DFT results

With r²SCAN shifted to the HSE06 gap, we obtain for TcBaO4 [No. 88] a refractive index at 589 nm (across c) of 1.77 and a refractive index at 589 nm (along c) of 2.00.

Calculations on lanthanum on the strontium site in Cu2SrGeS4 [No. 154] (in the growth that favours it most) with r²SCAN with HSE06 band edges yield a formation energy with Fermi level at valence band top (charge +1) of -0.39 eV.

With r2SCAN meta-GGA, we obtain for amorphous 67.5SiO2-22.7Y2O3-9.8MgO (mol%) (remark: a learned potential made the glass) a calculated gap with tail states of 4.606 eV.

With B3LYP, we obtain for CoKO2 [No. 129] (-2% biaxial strain in the (001) plane) (remark: not the ground state) a calculated band gap of 2.77 eV.

With PBEsol+U, we obtain for AgGdMg2 [No. 139] (at 3 GPa) a net magnetic moment of 0.00 μB per atom.

Calculations on Pd4TiZr2As4 [No. 6] with r²SCAN + SOC (remark: The undoped crystal's own electrons and holes change the coefficient by 10 μV/K or more up to 10²⁰ per cm³ at 300 K, up to 10²¹ at 600 K and up to 10²¹ at 900 K, and the second set's often at heavier doping and lower temperature too. Those values, of which some even have their sign reversed, hang on the overlap, and on giving electrons and holes the same relaxation time. r2SCAN can close a real gap. HSE06 gives these bands no gap) yield a undoped conductivity over relaxation time (third, 300 K) of 15 ×10¹⁸ per Ω m s, a undoped conductivity over relaxation time (third, 600 K) of 17 ×10¹⁸ per Ω m s and a undoped conductivity over relaxation time (third, 900 K) of 18 ×10¹⁸ per Ω m s.

Calculations on AgTaS3 [Cmcm] with r2SCAN meta-GGA yield an elastic constant (C11) of 188 GPa, an elastic constant (C12) of 41.6 GPa, an elastic constant (C13) of 52.2 GPa, an elastic constant (C22) of 116 GPa, an elastic constant (C23) of 74.9 GPa and an elastic constant (C33) of 239 GPa.

With PBEsol+DMFT, we obtain for RuBa2BO6 [No. 225] (remark: not the ground state) a largest lasting moment of a d shell in the paramagnet of 2.262 μB and a largest instantaneous moment of a d shell of 2.606 μB.

With r2SCAN meta-GGA, we obtain for Ga4IrRhSc2 [No. 38] an interband ε2 (3 eV) of 13 and an interband ε2 (5 eV) of 9.1.

Calculations on CrB4(001) on a rhombohedral LaAlO3(0001) substrate with r²SCAN+rVV10 yield a shortest distance across of 1.45 Å and an interface dipole of 1.74 eV.

With r2SCAN meta-GGA, we obtain for CuMg9O10 [C2/m] a net magnetic moment of 0.00 μB per atom.

With r2SCAN meta-GGA, we obtain for RuLaBa2O6 [No. 148] a hole mass (in the ab plane) of 3.4 m_e and a hole mass (along c) of 3.0 m_e.